Q: What does r²SCAN give for x-Ca$_2$SiO$_4$ in P2$_1$/c, #14?
A: The Frohlich constant for electrons is 2.95, the electron polaron stabilization energy is 170 meV, the electron polaron mass is 0.95 mₑ and the average LO phonon energy is 55 meV.

Task: estimate the r²SCAN result for YBiO3 in Pnma.
Answer: Frohlich constant for electrons 2.36, electron polaron stabilization energy 140 meV, electron polaron mass 1.4 mₑ, Fröhlich electron-phonon coupling parameter for holes 3.12, binding energy of the hole polaron 187 meV and polaron effective mass m$_p$* (holes) 2.9 mₑ

Task: estimate the r²SCAN result for CaB12H12 in C2/c.
Answer: Frohlich constant for electrons 2.91, electron polaron stabilization energy 74 meV, electron polaron mass 1.3 mₑ and average LO phonon energy 24 meV

Task: estimate the r²SCAN result for SrZn(OH)$_4$·H$_2$O in P$\bar{1}$, #2.
Answer: Frohlich constant for electrons 2.62, electron polaron stabilization energy 153 meV, electron polaron mass 0.79 mₑ and average LO phonon energy 56 meV

Task: estimate the r²SCAN result for Si2ON2 in Cmc21.
Answer: Frohlich constant for electrons 1.09, electron polaron stabilization energy 129 meV, electron polaron mass 0.57 mₑ, Fröhlich electron-phonon coupling parameter for holes 2.77, binding energy of the hole polaron 338 meV and polaron effective mass m$_p$* (holes) 5.1 mₑ

Q: What does r2SCAN+rVV10 and r2SCAN give for AlGaZnTe$_3$Se in P1, #1?
A: The Frohlich constant for electrons is 0.458, the electron polaron stabilization energy is 13 meV, the electron polaron mass is 0.43 mₑ, the Fröhlich electron-phonon coupling parameter for holes is 0.549, the binding energy of the hole polaron is 16 meV and the average LO phonon energy is 28 meV.

Q: What does r²SCAN give for SmO$_2$H$_2$Cl in Pnma, #62?
A: The Frohlich constant for electrons is 3.82, the electron polaron stabilization energy is 169 meV, the electron polaron mass is 2.4 mₑ, the Fröhlich electron-phonon coupling parameter for holes is 5.19, the binding energy of the hole polaron is 236 meV and the average LO phonon energy is 42 meV.

Task: estimate the r²SCAN result for elpasolite (AlNaK$_2$F$_6$).
Answer: Frohlich constant for electrons 4.68, electron polaron stabilization energy 219 meV, electron polaron mass 1.8 mₑ, Fröhlich electron-phonon coupling parameter for holes 14.7 and average LO phonon energy 44 meV

Q: What does r²SCAN give for ordered CaZr$_{0.5}$Ti$_{0.5}$O$_3$ in P2$_1$/c, #14?
A: The Frohlich constant for electrons is 2.64, the electron polaron stabilization energy is 227 meV and the average LO phonon energy is 83 meV.

Q: What does r²SCAN give for SnCuNd$_3$S$_7$ in P6$_3$, #173?
A: The Frohlich constant for electrons is 1.72, the electron polaron stabilization energy is 56 meV, the electron polaron mass is 1.5 mₑ, the Fröhlich electron-phonon coupling parameter for holes is 1.72, the binding energy of the hole polaron is 55 meV and the polaron effective mass m$_p$* (holes) is 1.5 mₑ.

Task: estimate the r²SCAN result for zabuyelite (Li2CO3) in C2/c.
Answer: Frohlich constant for electrons 4.83, electron polaron stabilization energy 412 meV, Fröhlich electron-phonon coupling parameter for holes 9.90 and average LO phonon energy 78 meV

Q: What does r2SCAN+rVV10 and r2SCAN give for WO$_8$P$_2$ in C2/m, #12?
A: The Frohlich constant for electrons is 3.41, the electron polaron stabilization energy is 299 meV and the average LO phonon energy is 84 meV.